BaMg2Ir [Cmcm] | r²SCAN | wavelength at the reflectance minimum 480 nm | reflectance at the dip 49 %
Cs2PtCl4 [P4/mmm, tetragonal] | r2SCAN+rVV10 | m*_DOS (electrons) 2.0 m0 | CB effective density of states at room temperature 7.1e+19 cm^-3 | energy difference between the first and second conduction bands 2.68 eV | mh 16 m0 | effective hole mass for density of states calculations 17 m0 | valence band effective density of states Nv at room temperature 1.8e+21 cm^-3
AgCuS [Cmcm, orthorhombic] | HSE06 + SOC | ratio of a-axis electrical conductivity to relaxation time at 600 K without doping 0.00029 ×10¹⁸ per Ω m s | ratio of a-axis electrical conductivity to relaxation time at 900 K without doping 0.018 ×10¹⁸ per Ω m s | undoped conductivity σ along lattice vector b divided by scattering time τ at 900 K 0.011 ×10¹⁸ per Ω m s | ratio of c-axis electrical conductivity to relaxation time at 600 K without doping 0.00018 ×10¹⁸ per Ω m s | ratio of c-axis electrical conductivity to relaxation time at 900 K without doping 0.0099 ×10¹⁸ per Ω m s
MoPd7 [I4/mmm, tetragonal] | r²SCAN | bulk modulus B0 199 GPa
LaCr4Am3O12 [Pm, monoclinic] | r2SCAN+U | La 5d orbital occupancy per atom 1.2 | barycentre of the filled part of the La 5d band referenced to the valence band edge Ev -4.66 eV | La 4f orbital occupancy per atom 0.2 | barycentre of the filled part of the La 4f band referenced to the valence band edge Ev -3.51 eV | Cr 3d orbital occupancy per atom 4.1 | barycentre of the filled part of the Cr 3d band referenced to the valence band edge Ev -3.28 eV
In4PAs2Sb [P-42m, tetragonal] | PET-OMAD-S (machine-learned potential) | bulk modulus B0 52 GPa
CsPdO6I [P312, trigonal] | DD-RSH-CAM | theoretical direct gap Eg,dir 5.239 eV
Y2O [P-3m1, trigonal], (0001) slab | r²SCAN | E_surf 0.70 J/m²
C13H15N3O3 [Cc, monoclinic] | r2SCAN+rVV10 | VB1–VB2 splitting 0.00 eV
LaZnAl11O19 [P6_3mc, hexagonal] | r²SCAN | vibrational frequency with the highest IR intensity 432 cm^-1 | infrared intensity IIR of the strongest IR-active phonon 3498 km/mol | infrared intensity sum 25053 km/mol | highest LO frequency of the IR-active modes 881 cm^-1
C8H9NO6 [P-1, triclinic] | r2SCAN+rVV10 | ΔEf -0.58 eV/atom
RhNbO4 [P-42_1m, tetragonal] | r²SCAN | magnetization M 0.00 μB/atom